Simulation summary

r²SCAN gives MgZn2Se3 (space group Cc) a band center of the strongest IR absorption of 288 cm^-1, a maximum IR mode intensity of 198 km/mol, a total infrared absorption intensity of 1275 km/mol and a largest ωLO among the polar modes of 316 cm^-1. r²SCAN predicts that As1 Ga1 S1 Zn1 (space group R3m) has a band center of the strongest IR absorption of 241 cm^-1, a maximum IR mode intensity of 375 km/mol, a total infrared absorption intensity of 1065 km/mol and a largest ωLO among the polar modes of 350 cm^-1. r2SCAN+U and HSE06 gives Gd3FeO6 (space group Cmc21) a band center of the strongest IR absorption of 301 cm^-1, a maximum IR mode intensity of 1272 km/mol, a total infrared absorption intensity of 7818 km/mol and a largest ωLO among the polar modes of 671 cm^-1. r2SCAN+rVV10 and r2SCAN gives F2 S1 Si1 (space group Pnna) a band center of the strongest IR absorption of 501 cm^-1, a maximum IR mode intensity of 323 km/mol, a total infrared absorption intensity of 1220 km/mol and a largest ωLO among the polar modes of 975 cm^-1. r²SCAN predicts that Sr-åkermanite (Sr2MgSi2O7) (space group P-42_1m) has a band center of the strongest IR absorption of 924 cm^-1, a maximum IR mode intensity of 1314 km/mol, a total infrared absorption intensity of 6799 km/mol and a largest ωLO among the polar modes of 1076 cm^-1. r²SCAN predicts that Be2 Na2 O9 Si3 (space group Pnma) has a band center of the strongest IR absorption of 1005 cm^-1, a maximum IR mode intensity of 915 km/mol, a total infrared absorption intensity of 10724 km/mol and a largest ωLO among the polar modes of 1163 cm^-1. r²SCAN gives O4 P1 Sm1 (space group P6_422) a band center of the strongest IR absorption of 1008 cm^-1, a maximum IR mode intensity of 1803 km/mol, a total infrared absorption intensity of 4470 km/mol and a largest ωLO among the polar modes of 1163 cm^-1. r2SCAN+rVV10 and r2SCAN gives Al1 Ga1 Se2 Te2 Zn1 (space group P1) a band center of the strongest IR absorption of 324 cm^-1, a maximum IR mode intensity of 315 km/mol, a total infrared absorption intensity of 1626 km/mol and a largest ωLO among the polar modes of 371 cm^-1. r²SCAN predicts that Ba1 N6 (space group P2_1/m) has a band center of the strongest IR absorption of 2152 cm^-1, a maximum IR mode intensity of 2398 km/mol, a total infrared absorption intensity of 4277 km/mol and a largest ωLO among the polar modes of 2240 cm^-1. r2SCAN and HSE06 predicts that La1 Mg1 O6 Ru1 Sr1 (space group Pc) has a band center of the strongest IR absorption of 583 cm^-1, a maximum IR mode intensity of 1188 km/mol, a total infrared absorption intensity of 10108 km/mol and a largest ωLO among the polar modes of 741 cm^-1. r²SCAN predicts that Ge1 La2 Mg1 O6 (space group R-3) has a band center of the strongest IR absorption of 366 cm^-1, a maximum IR mode intensity of 3406 km/mol, a total infrared absorption intensity of 8363 km/mol and a largest ωLO among the polar modes of 692 cm^-1. r2SCAN+rVV10 and HSE06 gives Fe(C3H6O)2(SCN)2 (space group P-1) a band center of the strongest IR absorption of 2125 cm^-1, a maximum IR mode intensity of 1896 km/mol, a total infrared absorption intensity of 5235 km/mol and a largest ωLO among the polar modes of 3174 cm^-1.